DFT results

According to PBEsol, TiSnGe2O8 (Immm) has a volume of the unit cell of 249.2 Å³ and a number of atoms in the cell of 24.